Ni5O6 [P4/mmm] was studied in r2SCAN+U, where its unit cell volume (Z = 1) equals 105.1 Å³. Within DFT (r2SCAN), hexagonal PdHf2N [P63/mmc, no. 194] is found to have a unit cell volume of 121.5 Å³, a number of atoms in the cell of 8 and a volume per atom of 15.19 Å³. cubic B4As3N [P-43m, no. 215] was studied in DFT-PBEsol, where its unit cell volume equals 91.51 Å³ and its number of formula units Z equals 1. Within DFT (r2SCAN), trigonal Be2Co2FeSi [P-3m1, no. 164] is found to have a unit cell volume of 55.74 Å³, a number of formula units Z of 1 and a volume per atom of 9.290 Å³. hexagonal Al3NiGd3Ge2 [P-62m, no. 189] was studied in DFT-PBEsol, where its unit cell volume (9 atoms) equals 172.4 Å³. Within DFT-PBE, hexagonal AlHf4N3 [P63/mmc, no. 194] is found to have a unit cell volume (Z = 2) of 220.8 Å³. Within r2SCAN+SOC, GaAl4P4Sb [R3m] is found to have a unit cell volume (hexagonal axes) of 662.8 Å³, a number of formula units Z of 3 and a volume per atom of 22.09 Å³. Within PET-MAD-S 1.6 (machine-learned potential), rhombohedral Zn3MgO4 [R3m, no. 160] is found to have a unit cell volume (hexagonal axes) of 283.1 Å³ and a number of formula units Z of 3. rhombohedral sodium tantalum oxide (NaTaO3) [R3c, no. 161] was studied in SevenNet-l3i5 (machine-learned potential), where its unit cell volume (hexagonal axes, Z = 6) equals 367.1 Å³ and its volume per atom equals 12.24 Å³. Within RPBE, trigonal ordered Cd0.5Zn0.5O [P3m1, no. 156] is found to have a unit cell volume (4 atoms) of 59.05 Å³. Within MACE-MPA-0 (machine-learned potential), ScZrAuZn [P4mm] is found to have a unit cell volume (4 atoms) of 76.88 Å³. RbTlSe [R3m] was studied in MACE-MPA-0 (machine-learned potential), where its unit cell volume (hexagonal axes) equals 353.4 Å³ and its number of formula units Z equals 3.